According to r²SCAN+rVV10 shifted to the HSE06 gap, orthorhombic Cr2SeSBr2 in Pmm2 has a n(0) of 2.82, an ε∞ of 7.94, an index of refraction at 589 nm of 2.45, a long-wavelength birefringence of 0.780, a double refraction for 589 nm light of 0.690 and a direct optical absorption onset E_onset at 1 μm⁻¹ of 1.36 eV.
At the r²SCAN shifted to the HSE06 gap + SOC level, rhombohedral Li2TlYBr6 in R3 shows a n(0) of 1.93, an ε∞ of 3.73, an index of refraction at 589 nm of 1.99, a long-wavelength birefringence of 0.029, a double refraction for 589 nm light of 0.032 and a νd of 23.
According to r²SCAN+rVV10 shifted to the HSE06 gap, rhombohedral CsYBe2Cl8 in R-3 has a n(0) of 1.73, an ε∞ of 2.98, an index of refraction at 589 nm of 1.75, a long-wavelength birefringence of 0.004, a double refraction for 589 nm light of 0.005 and a νd of 45.
At the r²SCAN shifted to the HSE06 gap level, orthorhombic La3ScS6 in Pnnm shows a n(0) of 2.62, an ε∞ of 6.89, an index of refraction at 589 nm of 2.86, a long-wavelength birefringence of 0.022, a double refraction for 589 nm light of 0.045 and a direct optical absorption onset E_onset at 1 μm⁻¹ of 2.11 eV.
At the r²SCAN shifted to the HSE06 gap level, Ag3VCl2F6 in C2/m shows a n(0) of 2.26, an ε∞ of 5.10, a long-wavelength birefringence of 0.425, a double refraction for 589 nm light of 0.666 and a direct optical absorption onset E_onset at 1 μm⁻¹ of 1.33 eV.
At the r²SCAN shifted to the HSE06 gap level, trigonal SrRhRuO6 in P312 shows a n(0) of 3.26, an ε∞ of 10.6, an index of refraction at 589 nm of 2.18, a long-wavelength birefringence of 1.209, a double refraction for 589 nm light of 2.080 and a direct optical absorption onset E_onset at 1 μm⁻¹ of 1.29 eV.
At the r²SCAN shifted to the HSE06 gap level, rhombohedral LiRhF6 in R-3 shows a n(0) of 1.94, an ε∞ of 3.76, an index of refraction at 589 nm of 2.94, a long-wavelength birefringence of 0.120, a double refraction for 589 nm light of 1.274 and a direct optical absorption onset E_onset at 1 μm⁻¹ of 2.02 eV.
At the r²SCAN+U shifted to the HSE06 gap level, monoclinic BaCoP2O7 in P21/c shows a n(0) of 1.66, an ε∞ of 2.77, an index of refraction at 589 nm of 1.68, a long-wavelength birefringence of 0.014, a double refraction for 589 nm light of 0.014 and a νd of 66.
According to r²SCAN shifted to the HSE06 gap, rhombohedral CaNb(BO3)2 in R-3 has a n(0) of 1.87, an ε∞ of 3.48, an index of refraction at 589 nm of 2.09, a long-wavelength birefringence of 0.147, a double refraction for 589 nm light of 0.450 and a direct optical absorption onset E_onset at 1 μm⁻¹ of 2.17 eV.
According to r²SCAN+rVV10 shifted to the HSE06 gap, rhombohedral Rb4Ce3S8 in R-3m has a n(0) of 2.21, an ε∞ of 4.91, an index of refraction at 589 nm of 2.62, a long-wavelength birefringence of 0.224, a double refraction for 589 nm light of 0.515 and a direct optical absorption onset E_onset at 1 μm⁻¹ of 2.08 eV.
At the r²SCAN shifted to the HSE06 gap level, rhombohedral CaUO4 shows a n(0) of 2.26, an ε∞ of 5.10, an index of refraction at 589 nm of 2.36, a long-wavelength birefringence of 0.005, a double refraction for 589 nm light of 0.055 and a νd of 17.
At the r²SCAN shifted to the HSE06 gap level, Lu2CuB4O10 in P21/c shows a n(0) of 1.82, an ε∞ of 3.30, an index of refraction at 589 nm of 1.83, a long-wavelength birefringence of 0.054, a double refraction for 589 nm light of 0.060 and a νd of 62.
At the r²SCAN+rVV10 shifted to the HSE06 gap level, monoclinic N2O4 in P21/c shows a n(0) of 1.78, an ε∞ of 3.17, an index of refraction at 589 nm of 1.83, a long-wavelength birefringence of 0.268, a double refraction for 589 nm light of 0.314 and a νd of 23.
According to r²SCAN shifted to the HSE06 gap, AgPd2F6 in C2/m has a n(0) of 2.10, an ε∞ of 4.40, an index of refraction at 589 nm of 2.14, a long-wavelength birefringence of 0.463, a double refraction for 589 nm light of 1.984 and a direct optical absorption onset E_onset at 1 μm⁻¹ of 1.69 eV.
According to r²SCAN shifted to the HSE06 gap, TlCdO(AsO4) in C2/c has a n(0) of 1.97, an ε∞ of 3.87, an index of refraction at 589 nm of 2.03, a long-wavelength birefringence of 0.096, a double refraction for 589 nm light of 0.102 and a direct optical absorption onset E_onset at 1 μm⁻¹ of 3.10 eV.
At the r²SCAN+rVV10 shifted to the HSE06 gap level, monoclinic C14H6Br2S4 in P21/c shows a n(0) of 2.20, an ε∞ of 4.84, an index of refraction at 589 nm of 2.61, a long-wavelength birefringence of 0.896, a double refraction for 589 nm light of 1.689 and a direct optical absorption onset E_onset at 1 μm⁻¹ of 2.53 eV.